Computed values

## AlInBeTe₄ (I4̄)
r2SCAN results
unit-cell volume: 431.6 Å³
number of atoms in the cell: 14